{"compound": "AgLa2LiO2Se2", "space_group": "P-4m2", "method": "r2SCAN", "static dielectric constant": 18.2}
{"compound": "weberite-type U2Ba2O7", "method": "r2SCAN+U and HSE06", "static dielectric constant": 19.1}
{"compound": "Ba4SeTe3", "space_group": "Pmmm", "system": "at 6 GPa", "method": "r2SCAN", "static dielectric constant": 10.6}
{"compound": "MnLaSbO6", "space_group": "P312", "method": "r2SCAN+U and HSE06", "static dielectric constant": 15.5}